Calculated properties

compound & symmetry & method & result \\
\hline
Mn2Zn6Al & Fmmm & DFT-r2SCAN & resistivity × MFP, worst axis 14.9 ×10⁻¹⁶ Ω m² \\
tantalum rhodium silicide Ta$_2$RhSi$_2$ & #12 & DFT-r2SCAN & resistivity × MFP, worst axis 30.4 ×10⁻¹⁶ Ω m² \\
barium platinum arsenide Ba$_6$Pt$_2$As & #12 & r²SCAN+rVV10 & resistivity × MFP, worst axis 81.1 ×10⁻¹⁶ Ω m²; degree of spin polarization of the current 17 % \\
Mg-In-Sn compound MgIn$_{12}$Sn$_6$ & #148 & DFT-r2SCAN & resistivity × MFP, worst axis 17.4 ×10⁻¹⁶ Ω m² \\
Ni-Rh-Pt compound Ni$_4$RhPt & #123 & DFT-r2SCAN & resistivity × MFP, worst axis 8.21 ×10⁻¹⁶ Ω m²; degree of spin polarization of the current 23 % \\
CsCu2PtCl8 & R-3, No. 148 & r²SCAN+U+rVV10 & resistivity × MFP, worst axis 414 ×10⁻¹⁶ Ω m²; degree of spin polarization of the current -100 % \\
Au-In-Sn-Bi compound Au$_4$InSnBi$_2$ & #74 & DFT-r2SCAN & resistivity × MFP, worst axis 10.9 ×10⁻¹⁶ Ω m² \\
Ag3Zn13 & Amm2 & DFT-r2SCAN & resistivity × MFP, worst axis 9.75 ×10⁻¹⁶ Ω m² \\
lanthanum nitride La$_2$N & #166 & r²SCAN+rVV10 & resistivity × MFP, worst axis 66.9 ×10⁻¹⁶ Ω m²; degree of spin polarization of the current 5 % \\
calcium rhodium silicide CaRh$_3$Si$_2$ & #74 & DFT-r2SCAN & resistivity × MFP, worst axis 50.2 ×10⁻¹⁶ Ω m² \\
Fe-Ir-Pt compound Fe$_3$IrPt$_2$ & #123 & DFT-r2SCAN & resistivity × MFP, worst axis 17.8 ×10⁻¹⁶ Ω m² \\
lanthanum manganese oxide LaMnO$_3$ & #15 & r²SCAN+U & resistivity × MFP, worst axis 124 ×10⁻¹⁶ Ω m²; degree of spin polarization of the current 100 % \\
Mg-Ru-Cu compound Mg$_8$RuCu$_2$ & #71 & DFT-r2SCAN & resistivity × MFP, worst axis 32.6 ×10⁻¹⁶ Ω m² \\
Ca-Ti-Ir compound CaTi$_2$Ir$_3$ & #123 & DFT-r2SCAN & resistivity × MFP, worst axis 25.4 ×10⁻¹⁶ Ω m² \\
lanthanum zinc germanide La$_3$Zn$_2$Ge$_4$ & #12 & DFT-r2SCAN & resistivity × MFP, worst axis 52.4 ×10⁻¹⁶ Ω m² \\
lanthanum indium antimonide LaIn$_2$Sb$_2$ & #63 & r²SCAN+rVV10 & resistivity × MFP, worst axis 177 ×10⁻¹⁶ Ω m² \\
La-Pt-Ag-Ga compound La$_2$Pt$_3$AgGa$_4$ & #115 & DFT-r2SCAN & resistivity × MFP, worst axis 36.0 ×10⁻¹⁶ Ω m² \\
La-Co-Ir-Pt compound La$_6$CoIr$_2$Pt & #146 & DFT-r2SCAN & resistivity × MFP, worst axis 28.8 ×10⁻¹⁶ Ω m² \\
La-Ni-Sn compound La$_4$NiSn & #11 & DFT-r2SCAN & resistivity × MFP, worst axis 66.6 ×10⁻¹⁶ Ω m² \\
Mg-Rh-Pt compound MgRhPt & #74 & DFT-r2SCAN & resistivity × MFP, worst axis 12.6 ×10⁻¹⁶ Ω m² \\
Sc-Mg-Pt compound ScMg$_5$Pt$_6$ & #65 & DFT-r2SCAN & resistivity × MFP, worst axis 21.3 ×10⁻¹⁶ Ω m² \\
mercury indium telluride HgIn$_4$Te$_3$ & #13 & r²SCAN+rVV10 & resistivity × MFP, worst axis 39.2 ×10⁻¹⁶ Ω m² \\
V-Zn compound V$_3$Zn & #65 & DFT-r2SCAN & resistivity × MFP, worst axis 17.1 ×10⁻¹⁶ Ω m² \\
Sr2Au5Si3 & Ibam & DFT-r2SCAN & resistivity × MFP, worst axis 29.4 ×10⁻¹⁶ Ω m² \\